Calculated properties

Formula, Space group, System, Method, Remark, Result
K3NaTh2O6, C2/c, interstitial O, r2SCAN with HSE06 band edges, further charges may be stable, (2-/0) CTL above the VBM 3.11 eV; (2-/0) CTL below the CBM 2.15 eV
Cu2GaAlSe2S2, C2, S vacancy, HSE06, -, (0/2+) CTL above the VBM 0.32 eV; (0/2+) CTL below the CBM 1.85 eV; (-/0) CTL above the VBM 1.72 eV; (-/0) CTL below the CBM 0.45 eV; (2-/-) CTL above the VBM 1.85 eV; (2-/-) CTL below the CBM 0.32 eV
indium gallium zinc oxide, "R3m, #160", "N-for-O substitution (N_O), at (0, 0, 0.1), Wyckoff 3a", DD-RSH-CAM, -, (0/+) CTL above the VBM 0.62 eV; (0/+) CTL below the CBM 3.85 eV; (-/0) CTL above the VBM 3.58 eV; (-/0) CTL below the CBM 0.89 eV
hafnium molybdate, "P-31c, #163", "Mo-on-Hf antisite defect (Mo_Hf), site multiplicity 2, Wyckoff letter b, coordinates 0, 0, 0", r2SCAN+rVV10 with HSE06 band edges, -, (+/2+) CTL above the VBM 2.30 eV; (+/2+) CTL below the CBM 2.36 eV; (0/+) CTL above the VBM 2.84 eV; (0/+) CTL below the CBM 1.82 eV; (-/0) CTL above the VBM 3.57 eV; (-/0) CTL below the CBM 1.10 eV
MgSi2B12, Pnma, "In on Si's site, site 4c at 0.08 0.25 0.87", r2SCAN with HSE06 band edges, further charges may be stable, (-/0) CTL above the VBM 1.49 eV; (-/0) CTL below the CBM 1.15 eV
ZnBe2Se3, "Cc, #9", "Al-for-Be substitution (Al_Be), at (0.0, 0.25, 0.5), Wyckoff 4a", r2SCAN with HSE06 band edges, further charges may be stable, (-/+) CTL above the VBM 3.09 eV; (-/+) CTL below the CBM 0.44 eV
HgZnS2, "P-4m2, #115", Al-for-Zn substitution (Al_Zn), r2SCAN with HSE06 band edges, -, (0/+) CTL above the VBM 1.53 eV; (0/+) CTL below the CBM 0.01 eV
Sr2Ge3O8, "C2/m, #12", "vanadium-for-Ge substitution, Wyck. 4h, x/a = 0, y/b = 0.26, z/c = 0.5", r2SCAN with HSE06 band edges, -, (0/+) CTL above the VBM 2.15 eV; (0/+) CTL below the CBM 2.51 eV; (-/0) CTL above the VBM 3.71 eV; (-/0) CTL below the CBM 0.96 eV
2H-aluminum nitride, -, N–N defect pair (N_i–N_i), r²SCAN, the host may rearrange around N_i–N_i(-4); N_i–N_i(-4) may not be converged, (4-/2-) CTL above the VBM 4.61 eV
wurtsalt ZnZrN2, -, H interstitial (H_i), DD-RSH-CAM, -, (-/+) CTL above the VBM 2.50 eV; (-/+) CTL below the CBM 0.89 eV
bixbyite indium(III) oxide, "Ia-3, #206", F–vacancy defect pair (F_i–v_In), PBE0, v_In–F_i(-2) can rearrange into a lower defect; the host may rearrange around v_In–F_i(-2); v_In–F_i(-4) may not be converged; v_In–F_i can rearrange into a lower defect; at or just beyond a band edge in HSE06, (4-/2-) CTL above the VBM 3.06 eV; (4-/2-) CTL below the CBM 0.24 eV
CdBeS2, "I-42d, #122", H interstitial (H_i), r2SCAN with HSE06 band edges, -, (-/+) CTL above the VBM 2.23 eV; (-/+) CTL below the CBM 1.29 eV
MgTa2O6, Pbcn, "Cl on O's site, site 8d at 0.08 0.12 0.59", r2SCAN with HSE06 band edges, further charges may be stable, (0/+) CTL above the VBM 4.23 eV; (0/+) CTL below the CBM 1.53 eV
BaThBr6, "Pmma, #51", H interstitial (H_i), r2SCAN+rVV10 with HSE06 band edges, -, (-/+) CTL above the VBM 2.27 eV; (-/+) CTL below the CBM 1.73 eV
BaMg2P2, "P-3m1, #164", H interstitial (H_i), r2SCAN+rVV10 with HSE06 band edges, -, (-/+) CTL above the VBM 1.03 eV; (-/+) CTL below the CBM 0.76 eV
NaY(PO4)F, "C2/m, #12", "missing O atom (v_O), Wyckoff site 4i, x = 0.24, y = 0, z = 0.99", r2SCAN with HSE06 band edges, -, (0/2+) CTL above the VBM 3.21 eV; (0/2+) CTL below the CBM 4.31 eV; (2-/0) CTL above the VBM 6.74 eV; (2-/0) CTL below the CBM 0.78 eV